First-principles data

At the PBEsol level, ordered TiRh2Si0.5Ge0.5 (Cmmm) (+1.5% (001) biaxial strain) shows a longest distance from Si to its first shell of neighbours of 2.814 Å and a strain normal to the (001) plane of -0.822 %.
At the r2SCAN level, Hf3Si3N8 (C2) (+1% (001) biaxial strain) shows a longest distance from Si to its first shell of neighbours of 1.863 Å.